crystal, symmetry, method, mean atomic volume [Å³/atom]
Ti5VCo4, P4/mmm, r2SCAN, 13.7
Pb2UO5, P21/c, r2SCAN+rVV10, 16.5